Simulation summary

| compound | space group | functional | remark | result | lab value |
|---|---|---|---|---|---|
| Ca₂P₂S₆ | P2₁/c | r2SCAN meta-GGA | - | high-frequency dielectric constant ε∞ 4.95; ionic contribution to the dielectric constant 5.10; index of refraction 2.23; birefringence Δn 0.029; below-bandgap Fresnel reflectance 0.144; electronic part of the polarisability (αel) 30.1 Å³ per formula unit | - |
| MnScAlS₄ | Imma | HSE06 hybrid DFT | - | high-frequency dielectric constant ε∞ 5.99; index of refraction 2.45; birefringence Δn 0.057; below-bandgap Fresnel reflectance 0.176; electronic part of the polarisability (αel) 20.8 Å³ per formula unit | - |
| cubic BaZrO3 | Pm-3m | r2SCAN meta-GGA | - | high-frequency dielectric constant ε∞ 4.48; ionic contribution to the dielectric constant 49.8; index of refraction 2.12; birefringence Δn 0.000; below-bandgap Fresnel reflectance 0.128; electronic part of the polarisability (αel) 9.54 Å³ per formula unit | electronic permittivity 4 |
| CdC₁₀N₂H₈Br₂ | Cmmm | HSE06 hybrid DFT | - | high-frequency dielectric constant ε∞ 3.17; index of refraction 1.78; birefringence Δn 0.322; below-bandgap Fresnel reflectance 0.079; electronic part of the polarisability (αel) 28.2 Å³ per formula unit | - |
| double perovskite La₂CoFeO₆ | R3̄ | r²SCAN+U and HSE06 | - | high-frequency dielectric constant ε∞ 5.73; ionic contribution to the dielectric constant 21.3; index of refraction 2.39; birefringence Δn 0.052; below-bandgap Fresnel reflectance 0.169; electronic part of the polarisability (αel) 16.9 Å³ per formula unit | - |
| Li₂TiSiO₅ | Pnma | r2SCAN meta-GGA | - | high-frequency dielectric constant ε∞ 3.34; wavenumber of the softest optical phonon 111 cm^-1; max. Gamma-point phonon frequency (incl. LO/TO splitting) 1060 cm^-1; reciprocal effective permittivity for polarons (1/ε∞ − 1/ε0) 0.2034 | - |
| ZrSe₂ | R3̄m | r²SCAN and r²SCAN+rVV10 | - | high-frequency dielectric constant ε∞ 10.0; ionic contribution to the dielectric constant 30.7; index of refraction 3.17; birefringence Δn 1.155; below-bandgap Fresnel reflectance 0.270; electronic part of the polarisability (αel) 14.2 Å³ per formula unit | - |
| Sr₁₀(PO₄)₆S | P3̄ | r2SCAN meta-GGA | - | high-frequency dielectric constant ε∞ 2.86; ionic contribution to the dielectric constant 8.56; index of refraction 1.69; birefringence Δn 0.006; below-bandgap Fresnel reflectance 0.066; electronic part of the polarisability (αel) 55.1 Å³ per formula unit | - |
| Mg₃MoO₆ | R3 | HSE06 hybrid DFT | - | high-frequency dielectric constant ε∞ 3.99; index of refraction 2.00; birefringence Δn 0.025; below-bandgap Fresnel reflectance 0.111; electronic part of the polarisability (αel) 12.5 Å³ per formula unit | - |
| SnSi(PO₄)₂ | C2/m | r2SCAN meta-GGA | has imaginary modes | high-frequency dielectric constant ε∞ 3.33; index of refraction 1.82; birefringence Δn 0.037; below-bandgap Fresnel reflectance 0.085; electronic part of the polarisability (αel) 14.6 Å³ per formula unit; frequency of the highest polar LO mode 1248 cm^-1 | - |
| Ba₂NiTeO₆ | R3̄m | r²SCAN+U and HSE06 | has imaginary modes | high-frequency dielectric constant ε∞ 3.84; ionic contribution to the dielectric constant 12.6; index of refraction 1.96; birefringence Δn 0.047; below-bandgap Fresnel reflectance 0.105; electronic part of the polarisability (αel) 16.2 Å³ per formula unit | - |
| Mn2VO9 | P21 | r²SCAN+U+rVV10 and HSE06 | - | high-frequency dielectric constant ε∞ 4.61; index of refraction 2.15; birefringence Δn 0.452; below-bandgap Fresnel reflectance 0.133; electronic part of the polarisability (αel) 21.2 Å³ per formula unit; frequency of the highest polar LO mode 1084 cm^-1 | - |
| CaB3O3(OH)5·H2O | P-1 | r²SCAN and r²SCAN+rVV10 | - | high-frequency dielectric constant ε∞ 2.44; ionic contribution to the dielectric constant 2.49; index of refraction 1.56; birefringence Δn 0.056; below-bandgap Fresnel reflectance 0.048; electronic part of the polarisability (αel) 13.0 Å³ per formula unit | refractive index 1.535 (meyerhofferite, single tabulated value) |
| Cs₃Fe₂S₄ | Pnma | HSE06 hybrid DFT | - | high-frequency dielectric constant ε∞ 4.83; index of refraction 2.20; birefringence Δn 0.665; below-bandgap Fresnel reflectance 0.140; electronic part of the polarisability (αel) 35.6 Å³ per formula unit | - |
| NaAs | P2₁/c | r2SCAN meta-GGA | - | high-frequency dielectric constant ε∞ 8.54; ionic contribution to the dielectric constant 4.49; index of refraction 2.92; birefringence Δn 0.569; below-bandgap Fresnel reflectance 0.240; electronic part of the polarisability (αel) 7.99 Å³ per formula unit | - |
| Ca₂LaSbO₆ | P2₁/c | HSE06 hybrid DFT | - | high-frequency dielectric constant ε∞ 3.61; index of refraction 1.90; birefringence Δn 0.040; below-bandgap Fresnel reflectance 0.096; electronic part of the polarisability (αel) 15.6 Å³ per formula unit | - |